DFT results

With r2SCAN+rVV10, we obtain for Ca<sub>6</sub>Se<sub>5</sub> (C2/m, #12) a C<sub>V</sub>,m at 50 K of 84 J/(mol K), a C<sub>V</sub>,m at 100 K of 186 J/(mol K), a C<sub>V</sub>,m at 200 K of 246 J/(mol K), a C<sub>V</sub>,m at 298 K of 262 J/(mol K), a C<sub>V</sub>,m at 600 K of 271 J/(mol K) and a C<sub>V</sub>,m at 1000 K of 273 J/(mol K).